| crystal | symmetry | case | theory | remark | result |
|---|---|---|---|---|---|
| CuBiOTe | P4/nmm | - | r2SCAN | - | longitudinal sound velocity vL 3.44 km/s; transverse sound velocity 1.58 km/s; average acoustic velocity 1.78 km/s; Debye temperature 196 K; κ_min 0.51 W/mK |
| MnFeAs | P-62m | P substituting for As (next to 6 Fe and 3 Mn), 1 in 9 | r2SCAN | - | DOS within ~0.4 eV of EF 0.390 states/eV per atom; DOS spin polarization near EF 17.10 %; total spin magnetic moment of the cell 42.79 Bohr magnetons; maximum local spin moment 3.496 Bohr magnetons |
| InTl3Li6 | P21/m | - | r2SCAN | - | small-sphere absorption in water over the 400–700 nm range 9.8 μm²/μm³; small-sphere absorption in water over the 700–1350 nm range 2.6 μm²/μm³ |
| La–Lu–O–N glass (32.1 at.% La, 9.6 at.% Lu, 50.2 at.% O and 8.2 at.% N) | - | - | r2SCAN+rVV10 | a learned potential made the glass | ion-clamped dielectric constant 4.68; static relative permittivity 24.8 |
| Al4Au4Sr3 | Immm | - | r2SCAN | - | crystal density 7.86 g/cc; E_hull (compound itself excluded from the hull) 14 meV per atom; atomization energy per atom 3.72 eV per atom; density of states at the Fermi level 0.41 per eV per atom |
| La2RhZn16 | R3m | - | r2SCAN | - | EFG Vzz (Rh) 2.16 ×10²¹ V/m²; (Vxx − Vyy)/Vzz at the Rh site 0.00 |
| AlPt3Y3 | Cmcm | - | r2SCAN | - | unscreened Drude plasma frequency ħω_p 3.36 eV; unscreened plasma energy (minimum over polarisation directions) 2.31 eV; lowest plasmon energy 12.80 eV; −ε1/ε2 at 633 nm 0.40; percentage of solar radiation absorbed by an opaque slab 40 %; daylight transmittance of a 10 nm film 35 % |
| IrRuFeGe | F-43m | - | r2SCAN | - | logarithmic volume derivative of the magnetic moment 0.39; bulk modulus 244 GPa |